Computed values

r2SCAN predicts that Fe<sub>2</sub>CoGe (No. 123) has an iron 3d density of states at the Fermi energy per eV per iron atom of 0.53, a cobalt 3d density of states at the Fermi energy per eV per cobalt atom of 0.90, a germanium 4s density of states at the Fermi energy per eV per germanium atom of 0.045 and a germanium 4p density of states at the Fermi energy per eV per germanium atom of 0.28.

r2SCAN gives Zr<sub>4</sub>AlAs (No. 124) a zirconium 4d density of states at the Fermi energy per eV per zirconium atom of 0.61, an aluminum 3p density of states at the Fermi energy per eV per aluminum atom of 0.29, an arsenic 4s density of states at the Fermi energy per eV per arsenic atom of 0.010 and an arsenic 4p density of states at the Fermi energy per eV per arsenic atom of 0.078.

r2SCAN predicts that TiWRh<sub>6</sub> (No. 123) has a titanium 3d density of states at the Fermi energy per eV per titanium atom of 0.25, a tungsten 5d density of states at the Fermi energy per eV per tungsten atom of 0.26 and a rhodium 4d density of states at the Fermi energy per eV per rhodium atom of 0.47.

r2SCAN gives CaRuSb<sub>2</sub> (No. 129) a calcium 3d density of states at the Fermi energy per eV per calcium atom of 0.22, a ruthenium 4d density of states at the Fermi energy per eV per ruthenium atom of 0.63, an antimony 5s density of states at the Fermi energy per eV per antimony atom of 0.039 and an antimony 5p density of states at the Fermi energy per eV per antimony atom of 0.34.

r2SCAN predicts that WMo<sub>2</sub> (No. 139) has a tungsten 5d density of states at the Fermi energy per eV per tungsten atom of 0.37 and a molybdenum 4d density of states at the Fermi energy per eV per molybdenum atom of 0.46.

r2SCAN gives RhPtCuZn (F-43m) a rhodium 4d density of states at the Fermi energy per eV per rhodium atom of 1.48, a platinum 5d density of states at the Fermi energy per eV per platinum atom of 0.58, a copper 3d density of states at the Fermi energy per eV per copper atom of 0.48 and a zinc 3d density of states at the Fermi energy per eV per zinc atom of 0.017.

r2SCAN gives BaLa<sub>3</sub>Ag<sub>4</sub> (No. 123) a barium 5d density of states at the Fermi energy per eV per barium atom of 0.76, a lanthanum 5d density of states at the Fermi energy per eV per lanthanum atom of 1.06, a lanthanum 4f density of states at the Fermi energy per eV per lanthanum atom of 0.13 and a silver 4d density of states at the Fermi energy per eV per silver atom of 0.059.

r2SCAN gives Ta2GaC (R3m) a tantalum 5d density of states at the Fermi energy per eV per tantalum atom of 0.58, a gallium 4s density of states at the Fermi energy per eV per gallium atom of 0.006, a gallium 4p density of states at the Fermi energy per eV per gallium atom of 0.095 and a carbon 2p density of states at the Fermi energy per eV per carbon atom of 0.062.

r2SCAN gives Sc5TiAl6 (Immm) a scandium 3d density of states at the Fermi energy per eV per scandium atom of 0.60, a titanium 3d density of states at the Fermi energy per eV per titanium atom of 1.02 and an aluminum 3p density of states at the Fermi energy per eV per aluminum atom of 0.098.

r2SCAN gives Sc4SiSb (P21/m) a scandium 3d density of states at the Fermi energy per eV per scandium atom of 0.87, a silicon 3p density of states at the Fermi energy per eV per silicon atom of 0.079, an antimony 5s density of states at the Fermi energy per eV per antimony atom of 0.009 and an antimony 5p density of states at the Fermi energy per eV per antimony atom of 0.075.

r2SCAN predicts that ZrRhP (No. 11) has a zirconium 4d density of states at the Fermi energy per eV per zirconium atom of 0.45, a rhodium 4d density of states at the Fermi energy per eV per rhodium atom of 0.26 and a phosphorus 3p density of states at the Fermi energy per eV per phosphorus atom of 0.076.

r2SCAN gives YMg<sub>2</sub>Zn<sub>4</sub> (No. 71) an yttrium 4d density of states at the Fermi energy per eV per yttrium atom of 1.16 and a zinc 3d density of states at the Fermi energy per eV per zinc atom of 0.009.

r2SCAN gives Y3Au2Ga7 (Cmmm) an yttrium 4d density of states at the Fermi energy per eV per yttrium atom of 0.68, a gold 5d density of states at the Fermi energy per eV per gold atom of 0.11, a gallium 4s density of states at the Fermi energy per eV per gallium atom of 0.057 and a gallium 4p density of states at the Fermi energy per eV per gallium atom of 0.26.

r2SCAN gives HfMoAl (No. 38) a hafnium 5d density of states at the Fermi energy per eV per hafnium atom of 1.05, a molybdenum 4d density of states at the Fermi energy per eV per molybdenum atom of 0.73 and an aluminum 3p density of states at the Fermi energy per eV per aluminum atom of 0.28.

r2SCAN gives ZrTi3Sb4 (R3) a zirconium 4d density of states at the Fermi energy per eV per zirconium atom of 0.56, a titanium 3d density of states at the Fermi energy per eV per titanium atom of 0.96, an antimony 5s density of states at the Fermi energy per eV per antimony atom of 0.012 and an antimony 5p density of states at the Fermi energy per eV per antimony atom of 0.11.

r2SCAN gives Nb<sub>2</sub>VGa<sub>2</sub> (No. 127) a niobium 4d density of states at the Fermi energy per eV per niobium atom of 0.58, a vanadium 3d density of states at the Fermi energy per eV per vanadium atom of 0.80, a gallium 4s density of states at the Fermi energy per eV per gallium atom of 0.004 and a gallium 4p density of states at the Fermi energy per eV per gallium atom of 0.076.